Ba2La3S6 (space group C2/m, #12) by r2SCAN+rVV10 -> interband ε2 (3 eV) 0.23, interband ε2 (5 eV) 4.9
BaGaSi (space group P63/mmc, #194) by r2SCAN meta-GGA -> interband ε2 (0.5 eV) 1.0, interband ε2 (0.75 eV) 2.1, interband ε2 (1 eV) 14, interband ε2 (1.25 eV) 10, interband ε2 (1.5 eV) 8.7, interband ε2 (2 eV) 13
Lu2CoGa8 (space group P4/mmm) by r2SCAN meta-GGA -> interband ε2 (3 eV) 19, interband ε2 (5 eV) 7.1
BaPd3Ga2 (space group P6/mmm, #191) by r2SCAN meta-GGA -> interband ε2 (3 eV) 9.1, interband ε2 (5 eV) 5.5
ordered YMg0.5Zn3.5 (space group P-4m2, #115) by r2SCAN meta-GGA -> interband ε2 (3 eV) 11, interband ε2 (5 eV) 5.9
TbVB4 (space group Pbam, #55) by r2SCAN meta-GGA -> interband ε2 (3 eV) 12, interband ε2 (5 eV) 9.7
ordered TiIrCuGa0.5Al0.5 (space group P-4m2, #115) by r2SCAN meta-GGA -> interband ε2 (3 eV) 15, interband ε2 (5 eV) 10
Mg6CuAg5 (space group Cmmm, #65) by r2SCAN meta-GGA -> interband ε2 (3 eV) 3.8, interband ε2 (5 eV) 2.4
LaMnNiP2 (space group I-4m2) by r2SCAN meta-GGA -> interband ε2 (0.5 eV) 32, interband ε2 (0.75 eV) 26, interband ε2 (1 eV) 21, interband ε2 (1.25 eV) 18, interband ε2 (1.5 eV) 17, interband ε2 (2 eV) 16
PdPtIn2 (space group P4/mmm, #123) by r2SCAN meta-GGA -> interband ε2 (0.5 eV) 35, interband ε2 (0.75 eV) 10, interband ε2 (1 eV) 4.8, interband ε2 (1.25 eV) 3.5, interband ε2 (1.5 eV) 4.4, interband ε2 (2 eV) 9.6
Pt (platinum) (space group P63/mmc, #194) by r2SCAN meta-GGA -> interband ε2 (3 eV) 12, interband ε2 (5 eV) 4.6
ZnIn2Ga2 (space group P4/mbm, #127) by r2SCAN meta-GGA -> interband ε2 (3 eV) 6.0, interband ε2 (5 eV) 1.5
SrYAl4 (space group F-43m, #216) by r2SCAN meta-GGA -> interband ε2 (0.5 eV) 85, interband ε2 (0.75 eV) 52, interband ε2 (1 eV) 27, interband ε2 (1.25 eV) 21, interband ε2 (1.5 eV) 19, interband ε2 (2 eV) 25
Ni6ZnAl (space group P4/mmm) by r2SCAN meta-GGA -> interband ε2 (0.5 eV) 34, interband ε2 (0.75 eV) 58, interband ε2 (1 eV) 61, interband ε2 (1.25 eV) 46, interband ε2 (1.5 eV) 34, interband ε2 (2 eV) 21
Mn2CoGaC (space group P4/mmm) by r2SCAN meta-GGA -> interband ε2 (3 eV) 13, interband ε2 (5 eV) 11
Sc2Pd4ZnSn (space group R-3m) by r2SCAN meta-GGA -> interband ε2 (0.5 eV) 84, interband ε2 (0.75 eV) 55, interband ε2 (1 eV) 37, interband ε2 (1.25 eV) 21, interband ε2 (1.5 eV) 18, interband ε2 (2 eV) 6.4
La2RuIr3Si4 (space group P-4m2) by r2SCAN meta-GGA -> interband ε2 (3 eV) 11, interband ε2 (5 eV) 10
Ag2Au4In3 (space group C2/m) by r2SCAN meta-GGA -> interband ε2 (3 eV) 6.9, interband ε2 (5 eV) 3.5
Ti2NiIrCu2Ga2 (space group P-4m2, #115) by r2SCAN meta-GGA -> interband ε2 (0.5 eV) 18, interband ε2 (0.75 eV) 19, interband ε2 (1 eV) 30, interband ε2 (1.25 eV) 24, interband ε2 (1.5 eV) 21, interband ε2 (2 eV) 22
Y6Ir5Cu (space group Immm, #71) by r2SCAN meta-GGA -> interband ε2 (3 eV) 8.6, interband ε2 (5 eV) 12
Ca3AgZn2 (space group P4/mmm) by r2SCAN meta-GGA -> interband ε2 (0.5 eV) 38, interband ε2 (0.75 eV) 22, interband ε2 (1 eV) 9.3, interband ε2 (1.25 eV) 6.1, interband ε2 (1.5 eV) 4.1, interband ε2 (2 eV) 4.5
Sc3RuPt2Ge3 (space group Amm2) by r2SCAN meta-GGA -> interband ε2 (0.5 eV) 32, interband ε2 (0.75 eV) 26, interband ε2 (1 eV) 22, interband ε2 (1.25 eV) 19, interband ε2 (1.5 eV) 16, interband ε2 (2 eV) 15
half-Heusler MnAuSb by r2SCAN meta-GGA -> interband ε2 (3 eV) 9.6, interband ε2 (5 eV) 6.1
MgAuAl2 (space group Cmcm, #63) by r2SCAN meta-GGA -> interband ε2 (3 eV) 21, interband ε2 (5 eV) 3.4
CaAg2Au (space group Cmcm, #63) by r2SCAN meta-GGA -> interband ε2 (0.5 eV) 52, interband ε2 (0.75 eV) 53, interband ε2 (1 eV) 32, interband ε2 (1.25 eV) 33, interband ε2 (1.5 eV) 26, interband ε2 (2 eV) 14
Rh2Pt3 (space group I4/mmm, #139) by r2SCAN meta-GGA -> interband ε2 (0.5 eV) 277, interband ε2 (0.75 eV) 122, interband ε2 (1 eV) 60, interband ε2 (1.25 eV) 44, interband ε2 (1.5 eV) 34, interband ε2 (2 eV) 24
PdAu3Ga3 (space group C2/m, #12) by r2SCAN meta-GGA -> interband ε2 (0.5 eV) 72, interband ε2 (0.75 eV) 60, interband ε2 (1 eV) 52, interband ε2 (1.25 eV) 40, interband ε2 (1.5 eV) 36, interband ε2 (2 eV) 23